{"compound": "Ti2RhAu", "space_group": "P4/mmm", "method": "r²SCAN", "energy above the convex hull [meV/atom]": 68, "E_coh per atom [eV/atom]": 5.14, "density of states at the Fermi energy [per eV per atom]": 0.69, "unenhanced Sommerfeld coefficient γ [mJ/(mol K²)]": 6.48, "density [g/cc]": 10.53, "formation enthalpy with spin-orbit coupling [eV/atom]": -0.604}
{"compound": "HfTaNiSi3", "space_group": "Amm2", "method": "PBEsol+DMFT", "electronic specific heat coefficient [mJ/(mol K²)]": 8.112}
{"compound": "YbSc2Bi", "space_group": "Cmcm", "method": "r2SCAN+rVV10", "energy above the convex hull [meV/atom]": 0.0, "E_coh per atom [eV/atom]": 3.91, "density of states at the Fermi energy [per eV per atom]": 0.64, "unenhanced Sommerfeld coefficient γ [mJ/(mol K²)]": 6.04, "density [g/cc]": 7.27, "formation enthalpy with spin-orbit coupling [eV/atom]": -0.582}
{"compound": "TaS2", "space_group": "C2/m", "method": "r2SCAN+rVV10", "energy above the convex hull [meV/atom]": 20, "E_coh per atom [eV/atom]": 6.02, "density of states at the Fermi energy [per eV per atom]": 0.38, "unenhanced Sommerfeld coefficient γ [mJ/(mol K²)]": 2.70, "density [g/cc]": 6.96, "formation enthalpy with spin-orbit coupling [eV/atom]": -1.183, "experimental value": "TaS2 (1T, P-3m1): Sommerfeld coefficient 1.401 mJ/(mol K²) (powder, quenched; linear fit, large low-T deviation, may include impurity contribution, low-temperature heat capacity); TaS2 (hexagonal): density 6.86 g/cm³ (298 K); TaS2 (phase not stated): cohesive energy 5.87 eV per atom, formation enthalpy -354 kJ/mol (298.15 K)"}
{"compound": "MoNi14Ga", "space_group": "P4/mmm", "method": "r²SCAN", "energy above the convex hull [meV/atom]": 39, "E_coh per atom [eV/atom]": 4.65, "density of states at the Fermi energy [per eV per atom]": 1.05, "unenhanced Sommerfeld coefficient γ [mJ/(mol K²)]": 39.5, "density [g/cc]": 9.38}
{"compound": "In7Sn3Bi2", "space_group": "P2/m", "method": "r²SCAN", "energy above the convex hull [meV/atom]": 103, "E_coh per atom [eV/atom]": 2.52, "density of states at the Fermi energy [per eV per atom]": 0.45, "unenhanced Sommerfeld coefficient γ [mJ/(mol K²)]": 12.8, "density [g/cc]": 7.74, "formation enthalpy with spin-orbit coupling [eV/atom]": 0.075}
{"compound": "GaTeS3", "space_group": "P21/c", "method": "r2SCAN+rVV10", "isochoric molar heat capacity at 50 K [J/(mol K)]": 40.0, "isochoric molar heat capacity at 100 K [J/(mol K)]": 71.0, "isochoric molar heat capacity at 200 K [J/(mol K)]": 102.0, "isochoric molar heat capacity at 298 K [J/(mol K)]": 113.0, "isochoric molar heat capacity at 600 K [J/(mol K)]": 121.5, "isochoric molar heat capacity at 1000 K [J/(mol K)]": 123.5}
{"compound": "MnGa4", "space_group": "Im-3m", "method": "r²SCAN", "S_vib at 50 K [J/(mol K)]": 19.0, "S_vib at 100 K [J/(mol K)]": 59.5, "S_vib at 200 K [J/(mol K)]": 125.0, "S_vib at 298 K [J/(mol K)]": 170.0, "S_vib at 600 K [J/(mol K)]": 254.0, "S_vib at 1000 K [J/(mol K)]": 317.0}
{"compound": "ZrTaV2Ge2", "space_group": "P4mm", "method": "PBEsol+DMFT", "electronic specific heat coefficient [mJ/(mol K²)]": 7.446}
{"compound": "LaCo6Sn6", "space_group": "P6/mmm", "method": "r²SCAN", "energy above the convex hull [meV/atom]": 171, "E_coh per atom [eV/atom]": 3.99, "density of states at the Fermi energy [per eV per atom]": 0.55, "unenhanced Sommerfeld coefficient γ [mJ/(mol K²)]": 16.9, "density [g/cc]": 8.86, "formation enthalpy with spin-orbit coupling [eV/atom]": -0.001}
{"compound": "NbW5Ta2", "space_group": "I4/mmm", "method": "PBEsol+DMFT", "electronic specific heat coefficient [mJ/(mol K²)]": 9.168}
{"compound": "a-Lu2O3–ZrO2–Ta2O5 (33.1 mol% Lu2O3, 62.1 mol% ZrO2, 4.8 mol% Ta2O5)", "method": "r2SCAN+rVV10", "remark": "a learned potential made the glass", "phonon contribution to the entropy at room temperature [k_B per atom]": 2.56, "energy of zero-point motion [meV/atom]": 63.6}
{"compound": "ruthenium monoboride (RuB)", "space_group": "P6_3/mmc", "method": "PET-OMAD-S (machine-learned potential)", "absolute entropy at 298.15 K [J/(mol K)]": 37.56}
{"compound": "zirconium(IV) nitride (Zr3N4)", "space_group": "C2/m", "method": "r²SCAN", "lowest zone-center optical phonon frequency (negative if imaginary) [cm^-1]": 107.7, "direction-averaged CLTE at room temperature [ppm/K]": 6.694, "thermodynamic Grüneisen parameter γth at room temperature": 1.685, "Cp at room temperature [J/(mol K)]": 133.21, "absolute entropy at 298.15 K [J/(mol K)]": 127.26}
{"compound": "La4CBi2", "space_group": "I4/mmm", "method": "r2SCAN+rVV10", "energy above the convex hull [meV/atom]": 36, "E_coh per atom [eV/atom]": 5.07, "density of states at the Fermi energy [per eV per atom]": 0.78, "unenhanced Sommerfeld coefficient γ [mJ/(mol K²)]": 12.81, "density [g/cc]": 7.41, "formation enthalpy with spin-orbit coupling [eV/atom]": -0.805}
{"compound": "Sc3AuC", "space_group": "Imma", "method": "r²SCAN", "energy above the convex hull [meV/atom]": 0.0, "E_coh per atom [eV/atom]": 5.38, "density of states at the Fermi energy [per eV per atom]": 0.78, "unenhanced Sommerfeld coefficient γ [mJ/(mol K²)]": 9.20, "density [g/cc]": 6.39, "formation enthalpy with spin-orbit coupling [eV/atom]": -0.785}
{"compound": "NiPdZn10", "space_group": "Imm2", "system": "+2.25% [010] uniaxial strain, lateral dimensions fixed", "method": "PBEsol+DMFT", "electronic specific heat coefficient [mJ/(mol K²)]": 8.81}
{"compound": "La2Co2Zn3", "space_group": "C2/m", "method": "r²SCAN", "energy above the convex hull [meV/atom]": 150, "E_coh per atom [eV/atom]": 3.23, "density of states at the Fermi energy [per eV per atom]": 0.57, "unenhanced Sommerfeld coefficient γ [mJ/(mol K²)]": 9.38, "density [g/cc]": 7.33}
{"compound": "CaY2Mg5", "space_group": "I4/mmm", "method": "r²SCAN", "energy above the convex hull [meV/atom]": 51, "E_coh per atom [eV/atom]": 2.43, "density of states at the Fermi energy [per eV per atom]": 0.68, "unenhanced Sommerfeld coefficient γ [mJ/(mol K²)]": 12.80, "density [g/cc]": 2.61}
{"compound": "Ta2Si", "space_group": "I4/mcm", "method": "r²SCAN", "S_vib at 50 K [J/(mol K)]": 7.2, "S_vib at 100 K [J/(mol K)]": 27.3, "S_vib at 200 K [J/(mol K)]": 62.1, "S_vib at 298 K [J/(mol K)]": 87.3, "S_vib at 600 K [J/(mol K)]": 136.2, "S_vib at 1000 K [J/(mol K)]": 173.7, "experimental value": "standard entropy 105.5 J/(mol K) (298 K)"}
{"compound": "VNb2Pt", "space_group": "P4_2/mmc", "method": "PBEsol+DMFT", "electronic specific heat coefficient [mJ/(mol K²)]": 23.448}
{"compound": "Bi2NiZrO6", "space_group": "P2_1/c", "method": "r2SCAN+U", "isochoric molar heat capacity at 50 K [J/(mol K)]": 47, "isochoric molar heat capacity at 100 K [J/(mol K)]": 104, "isochoric molar heat capacity at 200 K [J/(mol K)]": 177, "isochoric molar heat capacity at 298 K [J/(mol K)]": 209, "isochoric molar heat capacity at 600 K [J/(mol K)]": 238, "isochoric molar heat capacity at 1000 K [J/(mol K)]": 245}
{"compound": "FeB-type HfSi", "space_group": "Pnma", "method": "r2SCAN, harmonic", "vibrational entropy S_vib at 298 K (r2SCAN) [J/(mol K)]": 53.8, "r2SCAN maximum zone-center phonon frequency without the nonanalytic correction [cm^-1]": 409, "largest imaginary phonon frequency (r2SCAN, given as negative, 0 if none) [cm^-1]": 0, "lowest Γ-point optical phonon frequency (r2SCAN, negative if imaginary) [cm^-1]": 111, "avg. phonon freq. (DFT, r2SCAN) [cm^-1]": 236, "r2SCAN zero-point vibrational energy [meV/atom]": 44.0}
{"compound": "BaU4O10", "space_group": "I4/mmm", "method": "r2SCAN+U", "energy above the convex hull [meV/atom]": 91, "density of states at the Fermi energy [per eV per atom]": 0.20, "unenhanced Sommerfeld coefficient γ [mJ/(mol K²)]": 7.2, "density [g/cc]": 9.85, "density of states at the Fermi level with spin-orbit coupling [per eV per atom]": 0.23}
{"compound": "V5Cr", "space_group": "Cmmm", "method": "r²SCAN", "energy above the convex hull [meV/atom]": 16, "E_coh per atom [eV/atom]": 4.46, "density of states at the Fermi energy [per eV per atom]": 1.26, "unenhanced Sommerfeld coefficient γ [mJ/(mol K²)]": 17.76, "density [g/cc]": 6.51}
{"compound": "Ta2V3Co", "space_group": "R-3m", "method": "r²SCAN", "energy above the convex hull [meV/atom]": 20, "E_coh per atom [eV/atom]": 5.94, "density of states at the Fermi energy [per eV per atom]": 0.77, "unenhanced Sommerfeld coefficient γ [mJ/(mol K²)]": 10.86, "density [g/cc]": 11.04, "formation enthalpy with spin-orbit coupling [eV/atom]": -0.169}
{"compound": "La2Si3O9", "space_group": "P6_3/m", "method": "r²SCAN", "isochoric molar heat capacity at 50 K [J/(mol K)]": 42, "isochoric molar heat capacity at 100 K [J/(mol K)]": 102, "isochoric molar heat capacity at 200 K [J/(mol K)]": 185, "isochoric molar heat capacity at 298 K [J/(mol K)]": 237, "isochoric molar heat capacity at 600 K [J/(mol K)]": 307, "isochoric molar heat capacity at 1000 K [J/(mol K)]": 332}
{"compound": "Ti5VSn2O2", "space_group": "Amm2", "method": "PBEsol+DMFT", "electronic specific heat coefficient [mJ/(mol K²)]": 23.30}
{"compound": "La2Au12Si7", "space_group": "P-3", "method": "r²SCAN", "energy above the convex hull [meV/atom]": 71, "E_coh per atom [eV/atom]": 4.17, "density of states at the Fermi energy [per eV per atom]": 0.27, "unenhanced Sommerfeld coefficient γ [mJ/(mol K²)]": 13.2, "density [g/cc]": 12.13, "formation enthalpy with spin-orbit coupling [eV/atom]": -0.309}
{"compound": "W2CoPt2Ni", "space_group": "P4mm", "system": "lattice fixed to that of Fe2CoPt2Ni", "method": "PBEsol+DMFT", "electronic specific heat coefficient [mJ/(mol K²)]": 54.870}
{"compound": "Hf5Sb3", "space_group": "Pnma", "method": "r²SCAN", "energy above the convex hull [meV/atom]": 20, "E_coh per atom [eV/atom]": 5.47, "density of states at the Fermi energy [per eV per atom]": 0.63, "unenhanced Sommerfeld coefficient γ [mJ/(mol K²)]": 11.84, "density [g/cc]": 11.92, "formation enthalpy with spin-orbit coupling [eV/atom]": -0.542}
{"compound": "Ti3Te4", "space_group": "R-3", "method": "PBEsol+DMFT", "electronic specific heat coefficient [mJ/(mol K²)]": 19.292}